Computed values

Y₂Co₂GeSiC (Cm, #8) | r²SCAN | formation energy from the elements -0.65 eV atom⁻¹
Ca₂Hf₇O₁₆ (R3̄, #148), hafnium interstitial | HSE06 | (4+/3+) transition level above the valence band 3.47 eV | (4+/3+) transition level below the conduction band 2.50 eV | (3+/2+) triple donor level above the valence band 3.97 eV | (3+/2+) triple donor level below the conduction band 2.01 eV | (2+/+) double donor level above the valence band 4.43 eV | (2+/+) double donor level below the conduction band 1.54 eV